First-principles data

We ran r²SCAN on AlNi2Pd2 (#139) (remark: another spin order may be lower) and found that its net moment per formula unit is 1.34 μB.
We ran r2SCAN+rVV10 on ErOHSe (#186) (remark: 4f moments left out) and found that its net moment per formula unit is 0.00 μB.
We ran r2SCAN+rVV10+SOC on PtReS3Se (#156) (remark: another spin order may be lower) and found that its net moment per formula unit is 0.96 μB.
When HgHf (#129) is calculated with r²SCAN, the net moment per formula unit is 0.00 μB.
When ZrLi2N2 (#166) is calculated with r²SCAN, the net moment per formula unit is 0.00 μB.
When In2CdGeAs4 (#121) is calculated with r²SCAN, the net moment per formula unit is 0.00 μB.
We ran MS-PBEl on Co5Y2P2 (#123) (remark: another spin order may be lower) and found that its net moment per formula unit is 1.11 μB.
When perovskite KNiF3 (Pm-3m) is calculated with r2SCAN+rVV10 (remark: in its own antiferromagnetic order), the net moment per formula unit is 0.00 μB.
We ran r2SCAN+rVV10 on TiPu2Na2Se6 (#12) and found that its net moment per formula unit is 10.00 μB.
We ran r2SCAN+U+rVV10 on RuZrNi2Cl12 (#7) (remark: the magnetic order is undecided) and found that its net moment per formula unit is 2.00 μB.
We ran GGA-PBEsol on AgCo6Ni (#123) (remark: another spin order may be lower) and found that its net moment per formula unit is 10.72 μB.
When W3Eu2O12 (#15) is calculated with r²SCAN, the net moment per formula unit is 12.00 μB.
When NiTa3Se (#123) is calculated with r2SCAN+rVV10, the net moment per formula unit is 0.00 μB.
When KOsP2O8 (#12) is calculated with HSE, the net moment per formula unit is 0.00 μB.
When Ti3CuS6 (#148) is calculated with HSE, the net moment per formula unit is 0.52 μB.
When YLiI4 (#13) is calculated with r²SCAN, the net moment per formula unit is 0.00 μB.